{"formula": "Ti2Fe4AlSiH(010) surface", "sg": "Pmmm, orthorhombic", "case": "spin polarization neglected", "xc": "r²SCAN", "surface energy [J/m2]": 2.49}
{"formula": "CuGaSi2P4(110) surface", "sg": "I-4, tetragonal", "xc": "r²SCAN", "surface energy [J/m2]": 1.32}